{"formula": "tetragonal Mn-Pt-Pd compound MnPt₄Pd₃", "sg": "I4/mmm, No. 139", "xc": "DFT (PBEsol)", "cell volume V (16 atoms) [Å³]": 233.1}
{"formula": "LiO", "sg": "P42/mmc", "xc": "DFT (r2SCAN)", "volume of the conventional unit cell [Å³]": 41.39, "number of atoms in the cell": 4}
{"formula": "orthorhombic cesium silver titanium selenide (Cs₂Ag₂TiSe₄)", "sg": "C222, No. 21", "xc": "DFT (PBEsol)", "cell volume V (Z = 2) [Å³]": 528.4}
{"formula": "SrSO4", "sg": "I41/amd", "xc": "DFT (r2SCAN)", "cell volume [Å³]": 335.8, "number of formula units Z": 4}
{"formula": "rhombohedral V-Nb-Mo compound VNb₂Mo₄", "sg": "R3m, No. 160", "xc": "DFT (r2SCAN)", "unit-cell volume (hexagonal axes) [Å³]": 344.3, "number of atoms in the cell": 21}
{"formula": "cubic Ta-Fe-Rh compound TaFe₂Rh", "sg": "F4̄3m, No. 216", "xc": "DFT (r2SCAN)", "unit cell volume (16 atoms) [Å³]": 223.4}
{"formula": "orthorhombic molybdenum tin sulfide (Mo₃SnS₈)", "sg": "Imm2, No. 44", "xc": "PBE+D3(BJ)", "cell volume [Å³]": 445.8, "number of formula units Z": 2}
{"formula": "orthorhombic Cr-Mo-Fe compound CrMoFe", "sg": "Cmmm, No. 65", "xc": "MACE-MPA-0 (machine-learned potential)", "unit cell volume [Å³]": 157.7, "number of formula units Z": 4, "volume per atom [Å³]": 13.15}
{"formula": "hexagonal Ni-Co-Pt compound Ni₆CoPt", "sg": "P6̄m2, No. 187", "xc": "EAM (force field)", "cell volume [Å³]": 89.12, "number of formula units Z": 1, "volume per atom [Å³]": 11.14}
{"formula": "tetragonal hafnium niobium nitride (Hf₂NbN₃)", "sg": "I4/mmm, No. 139", "xc": "MACE-MPA-0 (machine-learned potential)", "conventional cell volume [Å³]": 138.0, "number of formula units Z": 2}
{"formula": "tetragonal SrCs₂H₂F₂", "sg": "I4/mmm, No. 139", "xc": "r2SCAN+rVV10", "conventional cell volume [Å³]": 331.1, "number of atoms in the cell": 14}
{"formula": "cubic La-Ni-Ga compound La₃Ni₆Ga₂", "sg": "Im3̄m, No. 229", "xc": "DFT (r2SCAN)", "unit-cell volume [Å³]": 748.9, "number of atoms in the cell": 44}
{"formula": "orthorhombic HfCaO₃", "xc": "SevenNet-l3i5+D3(BJ) (machine-learned potential)", "unit cell volume (20 atoms) [Å³]": 253.5}
{"formula": "monoclinic Zr-Au-In compound Zr₄AuIn", "sg": "P2/m, No. 10", "xc": "HISS", "conventional cell volume (6 atoms) [Å³]": 130.1}
{"formula": "cubic Cd-Ag compound CdAg", "sg": "Pm3̄m, No. 221", "xc": "DFT-LDA", "cell volume V [Å³]": 34.96, "number of formula units Z": 1}
{"formula": "tetragonal Sc-Rh-Ag compound Sc₅RhAg₄", "sg": "P4/mmm, No. 123", "xc": "DFT (PBEsol)", "cell volume V [Å³]": 186.8, "number of atoms in the cell": 10}